Computed values

r²SCAN+rVV10 gives monoclinic Ba3 P6 Si4 [P21/m] a unit-cell volume (26 atoms) of 624.8 Å³.
r²SCAN predicts that tetragonal Ge2 Mg1 Mn2 Ni2 [P-4m2] has a unit cell volume of 99.89 Å³ and a number of formula units Z of 1.
PBE+U predicts that Na4CuNiF8 [I4/mcm] has a conventional cell volume of 754.9 Å³, a number of formula units Z of 4 and a volume per atom of 13.48 Å³.
r²SCAN gives Li4FeNbPo2O12 [P1] a cell volume V of 216.6 Å³ and a number of formula units Z of 1.